DFT results

DFT (r2SCAN) gives CeOs4B4 (P42/n) (at a temperature of 600 K) an upper cut-off frequency enclosing 50% of the integrated spectral thermal conductivity κ(ω) for 100 nm grains of 86 cm^-1 and an upper cut-off frequency enclosing 90% of the integrated spectral thermal conductivity κ(ω) for 100 nm grains of 174 cm^-1.
r²SCAN+rVV10 gives ordered Mg0.5Cd0.5Se (I-42d) (at a temperature of 300 K) an upper cut-off frequency enclosing 50% of the integrated spectral thermal conductivity κ(ω) for 100 nm grains of 39 cm^-1 and an upper cut-off frequency enclosing 90% of the integrated spectral thermal conductivity κ(ω) for 100 nm grains of 111 cm^-1.
r²SCAN+U predicts that In2CrF6 (P-1) (at a temperature of 300 K) has an upper cut-off frequency enclosing 50% of the integrated spectral thermal conductivity κ(ω) for 100 nm grains of 55 cm^-1 and an upper cut-off frequency enclosing 90% of the integrated spectral thermal conductivity κ(ω) for 100 nm grains of 292 cm^-1.
r²SCAN+rVV10 predicts that HgGeTe (P3m1) (at a temperature of 300 K) has an upper cut-off frequency enclosing 50% of the integrated spectral thermal conductivity κ(ω) for 100 nm grains of 33 cm^-1 and an upper cut-off frequency enclosing 90% of the integrated spectral thermal conductivity κ(ω) for 100 nm grains of 129 cm^-1.
DFT (r2SCAN) predicts that beta-iron tetraphosphide (C2/c) (at a temperature of 600 K) has an upper cut-off frequency enclosing 50% of the integrated spectral thermal conductivity κ(ω) for 100 nm grains of 157 cm^-1 and an upper cut-off frequency enclosing 90% of the integrated spectral thermal conductivity κ(ω) for 100 nm grains of 273 cm^-1.
r²SCAN+U gives double perovskite Sm2NiMnO6 (at a temperature of 600 K) an upper cut-off frequency enclosing 50% of the integrated spectral thermal conductivity κ(ω) for 100 nm grains of 71 cm^-1 and an upper cut-off frequency enclosing 90% of the integrated spectral thermal conductivity κ(ω) for 100 nm grains of 237 cm^-1.
DFT (r2SCAN) gives Hf3Pd4Bi2Sb2 (I-42m) (at a temperature of 300 K) an upper cut-off frequency enclosing 50% of the integrated spectral thermal conductivity κ(ω) for 100 nm grains of 45 cm^-1 and an upper cut-off frequency enclosing 90% of the integrated spectral thermal conductivity κ(ω) for 100 nm grains of 113 cm^-1.
DFT (r2SCAN) predicts that Zn2GeSiN4 (I-4) (at a temperature of 300 K) has an upper cut-off frequency enclosing 50% of the integrated spectral thermal conductivity κ(ω) for 100 nm grains of 114 cm^-1 and an upper cut-off frequency enclosing 90% of the integrated spectral thermal conductivity κ(ω) for 100 nm grains of 180 cm^-1.
DFT (r2SCAN) gives Ca2PtGaO6 (P21/c) (at a temperature of 600 K) an upper cut-off frequency enclosing 50% of the integrated spectral thermal conductivity κ(ω) for 100 nm grains of 82 cm^-1 and an upper cut-off frequency enclosing 90% of the integrated spectral thermal conductivity κ(ω) for 100 nm grains of 198 cm^-1.
r²SCAN+rVV10 predicts that La2OSe2 (Pnma) (at a temperature of 600 K) has an upper cut-off frequency enclosing 50% of the integrated spectral thermal conductivity κ(ω) for 100 nm grains of 48 cm^-1 and an upper cut-off frequency enclosing 90% of the integrated spectral thermal conductivity κ(ω) for 100 nm grains of 146 cm^-1.
r²SCAN+rVV10 gives ScSiSe3 (R-3) (at a temperature of 300 K) an upper cut-off frequency enclosing 50% of the integrated spectral thermal conductivity κ(ω) for 100 nm grains of 57 cm^-1 and an upper cut-off frequency enclosing 90% of the integrated spectral thermal conductivity κ(ω) for 100 nm grains of 123 cm^-1.
r²SCAN+U gives AgMgCrF6 (P-31c) (at a temperature of 600 K) an upper cut-off frequency enclosing 50% of the integrated spectral thermal conductivity κ(ω) for 100 nm grains of 59 cm^-1 and an upper cut-off frequency enclosing 90% of the integrated spectral thermal conductivity κ(ω) for 100 nm grains of 300 cm^-1.